| compound | space group | functional | result |
|---|---|---|---|
| cubic Rb3AuO (110) with a cubic NaCl (110) overlayer, lattice match 2 | - | r2SCAN+rVV10 with HSE06 band edges | valence offset (film less substrate) -4.30 eV; conduction offset (film less substrate) 1.41 eV |
| lanthanum copper selenide (LaCuSe2) | P2_1/c | r2SCAN shifted to the HSE06 gap | calculated onset above band gap 0.07 eV; onset of direct absorption at 10 per μm 2.48 eV; direct absorption at 589 nm 3.3 per μm; efficiency of an ideal solar cell 0.5 μm thick by direct absorption 25.6 % |
| scandium gallium oxide (Sc3GaO6) | R-3 | DFT (r2SCAN) | lattice thermal conductivity in r2SCAN at 300 K in the best direction 13.08 W/(m K) |
| GaPO3Se | P1 | DFT (r2SCAN) | strongest Raman line 251 cm-1; strongest Raman line percent of area 30; strongest Raman line efficiency 140 ×10⁻⁹ per cm per sr; total Raman efficiency 450 ×10⁻⁹ per cm per sr; mean electronic permittivity 3.21 |
| Co4Pt5 intermetallic | I4/mmm | DFT (r2SCAN) | bulk modulus 222 GPa |
| barium neptunium selenide (Ba2Np3Se8) | C2/m | r2SCAN+rVV10 | electron mass (along b) 22 m_e |
| NaBaIF2 | P4mm | r2SCAN+rVV10 | mean electron mass 0.44 electron masses |
| HfV2Pd9 intermetallic | P4/mmm | DFT (r2SCAN) | electrons per atom (filled shells, Hf 5d) 2.7; band centre from the Fermi level (filled shells, Hf 5d) -3.46 eV; electrons per atom (filled shells, V 3d) 3.6; band centre from the Fermi level (filled shells, V 3d) -2.03 eV; electrons per atom (filled shells, Pd 4d) 9.3; band centre from the Fermi level (filled shells, Pd 4d) -3.25 eV |